{"formula": "PbHF3", "sg": "P21/m", "xc": "r2SCAN + SOC", "spin-splitting energy ΔE (VB) [meV]": 0.00, "k-linear spin-splitting coefficient of the valence band [eV Å]": 0.00, "magnitude of the conduction-band spin splitting [meV]": 0.00, "conduction-band spin-splitting coefficient α [eV Å]": 0.00}
{"formula": "Tl2ReOCl5", "sg": "I4mm", "xc": "r2SCAN + SOC", "spin-splitting energy ΔE (VB) [meV]": 0.00, "magnitude of the conduction-band spin splitting [meV]": 0.00}